Calculated properties

* Rh₂TiSc (No. 123): DFT-r2SCAN unit cell volume (4 atoms) 63.18 Å³